With rVV10, we obtain for TlCdFCl2 (P21/m) a unit cell volume (10 atoms) of 247.0 Å³ and a volume per atom of 24.70 Å³. Calculations on Pd4Ag3 (C2/m) with r2SCAN yield a unit cell volume (14 atoms) of 222.0 Å³. Calculations on InSb2S4Cl (C2/m) with vdW-DF2 yield a unit cell volume (Z = 4) of 880.6 Å³. With r2SCAN+D3(BJ), we obtain for GeS2 (Ibam) a unit cell volume (Z = 4) of 310.0 Å³. With r2SCAN, we obtain for NbVNi4 (Cmmm) a unit cell volume (12 atoms) of 145.9 Å³. Calculations on NaCu2VSe4 (P-42m) with TM yield a unit cell volume (8 atoms) of 210.5 Å³ and a volume per atom of 26.31 Å³. With PET-OMat-S+D3(BJ) (machine-learned potential), we obtain for GaAlO3 (R3c) a unit cell volume (hexagonal axes, 30 atoms) of 276.5 Å³ and a volume per atom of 9.216 Å³. Calculations on Ru3PtAl4 (R-3m) with r2SCAN yield a unit cell volume (hexagonal axes) of 320.9 Å³ and a number of atoms in the cell of 24. Calculations on Sc8Te3Se9 (C2) with PBEsol yield a unit cell volume of 978.0 Å³, a number of formula units Z of 2 and a volume per atom of 24.45 Å³. Calculations on In3AlN4 (P3m1) with GFN1-xTB (tight binding) yield a unit cell volume (8 atoms) of 129.0 Å³. With HSE06, we obtain for Sr2Au3Pb (R-3m) a unit cell volume (hexagonal axes, 18 atoms) of 455.6 Å³. Calculations on MgCd3Hg2S6 (P3m1) with r2SCAN yield a unit cell volume (12 atoms) of 302.0 Å³ and a volume per atom of 25.16 Å³. Calculations on Y2MgZn4 (C2/m) with r2SCAN yield a unit cell volume of 278.7 Å³ and a number of formula units Z of 2. With r2SCAN, we obtain for PN2H (P212121) a unit cell volume of 154.9 Å³ and a number of formula units Z of 4. Calculations on MnAl2HfO6 (R3) with r2SCAN (remark: not the ground state) yield a unit cell volume (hexagonal axes, Z = 3) of 296.9 Å³. With MACE-MPA-0 (machine-learned potential), we obtain for CoNi3HfZrSi4 (P2) a unit cell volume of 136.5 Å³, a number of atoms in the cell of 10 and a volume per atom of 13.65 Å³. Calculations on V4WC4N (R-3m) with r2SCAN yield a unit cell volume (hexagonal axes, Z = 3) of 275.4 Å³. With PBEsol, we obtain for wurtzite InP (P63mc) a unit cell volume (Z = 2) of 101.5 Å³. Calculations on ScAg2 (I4/mmm) with r2SCAN yield a unit cell volume of 111.3 Å³, a number of formula units Z of 2 and a volume per atom of 18.55 Å³. Calculations on ZnNi(CN)4 (P4/nmm) with r2SCAN yield a unit cell volume of 342.4 Å³ and a number of formula units Z of 2. With PBE+U, we obtain for Eu2Ag2Cd (P4/mbm) a unit cell volume (Z = 2) of 288.7 Å³ and a volume per atom of 28.87 Å³. With PBE+D3(BJ), we obtain for BaI2 (P-3m1) a unit cell volume (3 atoms) of 150.8 Å³. With r2SCAN, we obtain for SrAl2TiO6 (P4/mmm) a unit cell volume (Z = 1) of 98.05 Å³. Calculations on Ni2SSe (P4mm) with LDA (remark: doubtful: it relaxed to a cell whose proportions differ from the given one's by over 8%) yield a unit cell volume of 60.87 Å³ and a number of atoms in the cell of 4.